We ran PBEsol+DMFT on TiAgCuSn in F-43m, No. 216 (fixed TiRhCuSn cell) and found that its electronic heat capacity coefficient γ is 7.116 mJ/(mol K²). When MnFeAl2 in I4/mmm, No. 139 is calculated with r²SCAN, the energy above hull is 0.0 meV/atom, the cohesive energy is 4.06 eV/atom, the states at Fermi level is 0.47 per eV per atom, the unenhanced Sommerfeld coefficient is 4.44 mJ/(mol K²) and the density is 5.11 g/cm³. When TaNbGe in Pnma, No. 62 is calculated with r²SCAN, the energy above hull is 0.0 meV/atom, the cohesive energy is 6.56 eV/atom, the states at Fermi level is 0.34 per eV per atom, the unenhanced Sommerfeld coefficient is 2.37 mJ/(mol K²), the density is 11.27 g/cm³ and the formation energy with spin-orbit coupling is -0.475 eV/atom. We ran GGA-PBEsol on MgSc2Al in Fm-3m, No. 225 and found that its lowest optical phonon at the zone centre (negative if imaginary) is 212.3 cm⁻¹, its mean linear thermal expansion coefficient at 300 K is 12.55 10⁻⁶/K, its mean Grüneisen parameter at 300 K is 1.337, its heat capacity at constant pressure at 300 K is 94.76 J/(mol K) and its entropy at 298.15 K is 114.84 J/(mol K). We ran r²SCAN on Ti2FeNi9 in P4/mmm, No. 123 and found that its energy above hull is 22 meV/atom, its cohesive energy is 4.99 eV/atom, its states at Fermi level is 0.35 per eV per atom, its unenhanced Sommerfeld coefficient is 10.0 mJ/(mol K²) and its density is 8.38 g/cm³. When zirconium monogermanide (ZrGe) in Fm-3m, No. 225 is calculated with GGA-PBEsol, the mean linear thermal expansion coefficient at 300 K is 7.727 10⁻⁶/K, the mean Grüneisen parameter at 300 K is 1.417, the heat capacity at constant pressure at 300 K is 47.46 J/(mol K) and the entropy at 298.15 K is 61.76 J/(mol K). When Y3Rh2AuIn3 in P-62m, No. 189 is calculated with r²SCAN, the energy above hull is 43 meV/atom, the cohesive energy is 4.58 eV/atom, the states at Fermi level is 0.70 per eV per atom, the unenhanced Sommerfeld coefficient is 14.85 mJ/(mol K²), the density is 8.61 g/cm³ and the formation energy with spin-orbit coupling is -0.826 eV/atom. When BaAlGe in P-6m2, No. 187 is calculated with r²SCAN+rVV10, harmonic, at constant volume, the harmonic heat capacity at 298 K by r2SCAN is 70.5 J/(mol K). When BiSc2Se5 in C2/m is calculated with PET-MAD, harmonic, at constant volume, on a structure that the potential relaxed and DFT didn't, the harmonic heat capacity at 298 K by a learned potential is 191.2 J/(mol K). When cesium hexachloromolybdate(IV) (Cs2MoCl6) in Fm-3m, No. 225 is calculated with r²SCAN+U+rVV10, the vibrational entropy (50 K) is 65.7 J/(mol K), the vibrational entropy (100 K) is 153.9 J/(mol K), the vibrational entropy (200 K) is 279.9 J/(mol K), the vibrational entropy (298 K) is 362.7 J/(mol K), the vibrational entropy (600 K) is 515.7 J/(mol K) and the vibrational entropy (1000 K) is 629.1 J/(mol K). We ran PBEsol+DMFT on WCo5 in Cmmm, No. 65 and found that its electronic heat capacity coefficient γ is 43.926 mJ/(mol K²). When Hf2MnCo5B2 in P4/mbm, No. 127 is calculated with r²SCAN, the energy above hull is 0.0 meV/atom, the cohesive energy is 5.67 eV/atom, the states at Fermi level is 0.27 per eV per atom, the unenhanced Sommerfeld coefficient is 6.4 mJ/(mol K²), the density is 10.66 g/cm³ and the formation energy with spin-orbit coupling is -0.480 eV/atom.